DFT results

crystal  space group  method  remark  magnetic moment per formula unit [μB]
NaMoN2  R3m, no. 160  r2SCAN meta-GGA  the magnetic order is undecided  0.49
TiSiSe3  C2/m, no. 12  r²SCAN+rVV10  -  0.00
Mo5Ge3  P63/mcm  rVV10  -  0.00
Ba2MnSi2O7  P4_2/mnm, no. 136  r²SCAN+U  -  0.00
YScTe6  Amm2, no. 38  r²SCAN+rVV10  -  0.00
LuGeF7  P6_3/m, no. 176  r2SCAN meta-GGA  -  0.00
LiCoPO4 (lithium cobalt(II) phosphate)  Pnma, no. 62  GGA-PBE  other calculations of this phase find no net moment  3.00
ZnCo3Ge2  P6/mmm, no. 191  HSE06 hybrid DFT  other calculations of this phase find no net moment  3.81
Ba2Hf7O16  R-3  r2SCAN meta-GGA  -  0.00
La2Th5O13  R-3m, no. 166  GGA-PBE  -  0.00
CrFeP  P-62m, no. 189  r2SCAN meta-GGA  -  0.00
MnAs  F-43m  r2SCAN meta-GGA  -  4.0
Fe2Rh5Ni  I4/mmm, no. 139  GGA-PBEsol  -  0.00
Cr2TaNbF12  I4/mmm, no. 139  GGA-PBEsol  another spin order may be lower  4.30
Mn2GeSe4  I-42m  r2SCAN meta-GGA  -  0.00
wolframite-type FeMoO4  P2/c  r2SCAN meta-GGA  other calculations of this phase find no net moment  4.00
Hg2PdNpO6  C2/m, no. 12  r2SCAN meta-GGA  -  0.00
Sr3LaO4  P4/nmm, no. 129  r2SCAN meta-GGA  -  0.00
AgB6S3  R-3, no. 148  GGA-PBE  -  0.00
Ba2InOsO6  Fm-3m, no. 225  r2SCAN meta-GGA  -  0.00
ErReAg4  F-43m, no. 216  GGA-PBEsol  another spin order may be lower  3.18
SnV3O9  Cc  r²SCAN+U  -  1.00
SbB3S6  Cc, no. 9  r2SCAN meta-GGA  -  0.00
Y5Si2Bi  I4/mcm, no. 140  r2SCAN meta-GGA  -  1.8
Rb3CrF6  I4/mmm, no. 139  GGA-PBEsol  another spin order may be lower  3.0
Ti3V2P3  P63/mcm  GGA-PBE  -  0.00
NpCl3 (neptunium(III) chloride)  P6_3/m, no. 176  MS0  other calculations of this phase find no net moment  4.0
Fe2Rh6AlGa3  I4mm, no. 107  HSE06 hybrid DFT  another spin order may be lower  9.33
CsSbCl6  C2/c  r²SCAN+rVV10  -  0.00
CsTmO2  R-3m  HSEsol  other calculations of this phase find no net moment  2.0
Ta4W  I4/m, no. 87  GGA-PBEsol  -  0.00
TaVGe  P-62m, no. 189  MS2  -  1.26